DFT results

Task: estimate the r2SCAN meta-GGA result for Ir₂Rh₄P (P4/mmm).
Answer: volume of the unit cell (7 atoms) 98.21 Å³